Computed values

| compound | symmetry | system | functional | result |
|---|---|---|---|---|
| ZrCuBiS4 | Imma | evaluated at temperature T = 300 K | r2SCAN meta-GGA | frequency at 50% cumulative lattice thermal conductivity 29 cm⁻¹; frequency at 90% cumulative lattice thermal conductivity 86 cm⁻¹ |
| C18H12Br2S4 | P21/c | - | r2SCAN+rVV10 shifted to the HSE06 gap | static index of refraction (electronic only) 2.10; optical dielectric constant 4.42; real part of the complex refractive index at 589 nm 2.55; birefringence Δn at long wavelengths 0.294; birefringence at 589 nm 0.814; direct absorption onset at α = 1 μm⁻¹ 2.48 eV |